Computed values

| Compound | Symmetry | Theory | Result |
|---|---|---|---|
| ordered Cs₀.₈Rb₀.₂Br | I4/mmm | r2SCAN+rVV10 | average QTAIM atomic volume of Cs 40.6 Å3; average QTAIM atomic volume of Rb 31.6 Å3; average QTAIM atomic volume of Br 48.8 Å3 |
| BaSr₃Pt | Cmc2₁ | r2SCAN+rVV10 | average QTAIM atomic volume of Ba 47.8 Å3; average QTAIM atomic volume of Sr 42.4 Å3; average QTAIM atomic volume of Pt 58.4 Å3 |
| La₄Cu₅Sb₈ | P4mm | r²SCAN | average QTAIM atomic volume of La 23.0 Å3; average QTAIM atomic volume of Cu 15.3 Å3; average QTAIM atomic volume of Sb 30.4 Å3 |
| CrPd₃Au₂ | Cmmm | r²SCAN | average QTAIM atomic volume of Cr 10.8 Å3; average QTAIM atomic volume of Pd 15.8 Å3; average QTAIM atomic volume of Au 18.0 Å3 |
| ordered W₀.₁₂₅Mo₀.₈₇₅ | R-3m | r²SCAN | average QTAIM atomic volume of W 16.9 Å3; average QTAIM atomic volume of Mo 15.5 Å3 |
| CaLa3Sn2 | Ibam | r²SCAN | average QTAIM atomic volume of Ca 16.5 Å3; average QTAIM atomic volume of La 30.3 Å3; average QTAIM atomic volume of Sn 48.3 Å3 |
| Rb₂CdNp₃S₈ | Cm | r2SCAN+rVV10 | average QTAIM atomic volume of Rb 29.5 Å3; average QTAIM atomic volume of Cd 18.4 Å3; average QTAIM atomic volume of Np 19.1 Å3; average QTAIM atomic volume of S 33.1 Å3 |
| Sc₂PdGe₃ | Cm | r²SCAN | average QTAIM atomic volume of Sc 11.7 Å3; average QTAIM atomic volume of Pd 21.1 Å3; average QTAIM atomic volume of Ge 20.9 Å3 |
| RhCuAl₂ | Cmme | r²SCAN | average QTAIM atomic volume of Rh 25.2 Å3; average QTAIM atomic volume of Cu 15.2 Å3; average QTAIM atomic volume of Al 6.2 Å3 |
| KTl₂CdCl₅ | Immm | r2SCAN+rVV10 | average QTAIM atomic volume of K 24.8 Å3; average QTAIM atomic volume of Tl 32.5 Å3; average QTAIM atomic volume of Cd 14.9 Å3; average QTAIM atomic volume of Cl 32.2 Å3 |
| AcBeH5 | R-3c | r²SCAN | average QTAIM atomic volume of Ac 22.6 Å3; average QTAIM atomic volume of Be 1.9 Å3; average QTAIM atomic volume of H 8.9 Å3 |
| Ca4AuN2 | Cmcm | r²SCAN | average QTAIM atomic volume of Ca 14.4 Å3; average QTAIM atomic volume of Au 39.7 Å3; average QTAIM atomic volume of N 22.2 Å3 |
| Ba₃Ge₂P₄ | C2/c | r2SCAN+rVV10 | average QTAIM atomic volume of Ba 28.2 Å3; average QTAIM atomic volume of Ge 18.8 Å3; average QTAIM atomic volume of P 33.6 Å3 |
| Hg₉(AsO₄)₄ | R3c | r²SCAN | average QTAIM atomic volume of Hg 20.2 Å3; average QTAIM atomic volume of As 8.0 Å3; average QTAIM atomic volume of O 14.3 Å3 |
| Cr5C2 | C2/c | r²SCAN | average QTAIM atomic volume of Cr 9.7 Å3; average QTAIM atomic volume of C 9.6 Å3 |
| PbNi₆Mn₂Te₃O₁₈ | P6₃/m | r2SCAN+U | average QTAIM atomic volume of Pb 21.5 Å3; average QTAIM atomic volume of Ni 8.6 Å3; average QTAIM atomic volume of Mn 9.7 Å3; average QTAIM atomic volume of Te 8.7 Å3; average QTAIM atomic volume of O 11.8 Å3 |